DFT results

Calculations on ordered In0.6Ga0.4As0.3P0.3Sb0.4 (C222) with DFT-r2SCAN yield a cell volume V (40 atoms) of 1110 Å³. Calculations on CdMg2Te6W (Pmmn) with DFT-PBEsol yield a cell volume V (20 atoms) of 631.2 Å³ and a volume per atom of 31.56 Å³. With DFT-r2SCAN, we obtain for Co2PtPd (P4/mmm) a cell volume V of 106.0 Å³, a number of formula units Z of 2 and a volume per atom of 13.25 Å³. With PET-OMat-S (machine-learned potential), we obtain for Ag2Pd3PtS6 (P-3m1) a cell volume V (Z = 1) of 227.2 Å³. Calculations on 3R-tungsten disulfide (R3m) with PET-OMAD-S+D3(BJ) (machine-learned potential) yield a cell volume V (hexagonal axes, Z = 3) of 148.1 Å³ and a volume per atom of 16.46 Å³. Calculations on GeP4VZn2 (I-4) with SevenNet-0 (machine-learned potential) yield a cell volume V (16 atoms) of 328.1 Å³. Calculations on Al2AsB2P3 (Pm) with DFT-PBEsol yield a cell volume V of 129.0 Å³, a number of formula units Z of 1 and a volume per atom of 16.13 Å³. Calculations on Co2Ga2IrMn2Pd (P4mm) with DFT-PBEsol yield a cell volume V of 102.2 Å³ and a number of atoms in the cell of 8. Calculations on AuCuRb2Te2 (C2/m) with PET-OMAD-S (machine-learned potential) yield a cell volume V of 456.1 Å³ and a number of atoms in the cell of 12. Calculations on AgZnZr (P4/nmm) with DFT-r2SCAN yield a cell volume V of 107.2 Å³ and a number of formula units Z of 2. With DFT-r2SCAN, we obtain for Ag6O4Sr (Pnna) a cell volume V of 723.4 Å³ and a number of atoms in the cell of 44. Calculations on C3ScTiW (P3m1) with DFT-r2SCAN yield a cell volume V of 64.98 Å³ and a number of atoms in the cell of 6. Calculations on PdTe (palladium monotelluride) (P63mc) with optB88-vdW yield a cell volume V of 112.1 Å³, a number of atoms in the cell of 4 and a volume per atom of 28.03 Å³. Calculations on MgIn2Se4 (magnesium indium selenide) (R-3m) with HSE06+D3 yield a cell volume V (hexagonal axes) of 575.7 Å³, a number of atoms in the cell of 21 and a volume per atom of 27.42 Å³. Calculations on F8RuZr (P4/mmm) with r2SCAN+rVV10 yield a cell volume V (Z = 1) of 123.5 Å³. Calculations on Cd6Cu (R-3) with r2SCAN+SOC yield a cell volume V (hexagonal axes) of 432.6 Å³, a number of atoms in the cell of 21 and a volume per atom of 20.60 Å³. Calculations on Sc2S3 (scandium(III) sulfide) (P21/m) with r2SCAN+rVV10 yield a cell volume V (20 atoms) of 428.6 Å³. Calculations on CaMgO6SrTe (Cm) with optPBE-vdW yield a cell volume V of 250.8 Å³, a number of formula units Z of 2 and a volume per atom of 12.54 Å³. With RPBE, we obtain for ordered Ta0.5Nb0.5Te4 (P422) a cell volume V of 317.1 Å³ and a number of atoms in the cell of 10. With r2SCAN+rVV10, we obtain for RbLiYCl5 (C2/c) a cell volume V (32 atoms) of 932.5 Å³ and a volume per atom of 29.14 Å³. With SevenNet-0 (machine-learned potential), we obtain for CaO2TeTi (P3m1) a cell volume V (5 atoms) of 84.65 Å³. Calculations on IrO6Sr2V (C2/m) with DFT-r2SCAN yield a cell volume V (Z = 2) of 234.2 Å³. Calculations on PdPtSi2 (Pmc21) with DFT-PBE yield a cell volume V of 122.1 Å³ and a number of formula units Z of 2. With r2SCAN+rVV10, we obtain for Mo2O23Re2Ta4 (R32) a cell volume V (hexagonal axes, 93 atoms) of 1283 Å³ and a volume per atom of 13.80 Å³.